Calculated properties

crystal; space group; case; functional; remark; result
Au6Ag5Sn; -; (010)-oriented film, film thickness ca. 9 Å, Miller–Bravais indices {11-20} in the hexagonal parent, Cu substitution at the outermost Ag positions; HSE12; -; electronic DOS in a window of about ±0.2 eV centered on the Fermi energy 0.213 states/eV per atom
Cd3SbBr3; Pm; -; r2SCAN; -; heat of formation -0.76 eV/atom
BiCdO2Cl; P21/m, #11; using the r2SCAN-rVV10 relaxed structure; r²SCANh; -; calculated smallest direct gap 4.29 eV
Gd5Bi3; P63/mcm, #193; -; r²SCAN+rVV10; -; g(EF) 0.37 per eV per atom
vacancy-ordered double perovskite cesium hexachlorotungstate(IV); -; -; r²SCAN+U+rVV10; -; "K/G 2.34; vl 2.46 km s⁻¹; shear wave velocity 1.28 km s⁻¹; Debye-averaged speed of sound 1.43 km s⁻¹; Debye temperature (ΘD) 138 K; κph,min 0.29 W/(m K)"
Ba6Rh2Se; Pnnm; -; r2SCAN; -; V/N 43.9 Å³ per atom
Mg6CdZnO8; P4/mmm; at 300 K; r2SCAN; -; "frequency ω at which the normalized cumulative κL reaches 50% 65 cm^-1; frequency ω at which the normalized cumulative κL reaches 90% 277 cm^-1"
Cu2MgSiS4; Pmn21; S vacancy, site 2a at 0 0.36 0.89; r²SCAN with HSE06 band edges; further charges may be stable; full width at half maximum of the emission band at room temperature for electron capture at charge +2 0.36 eV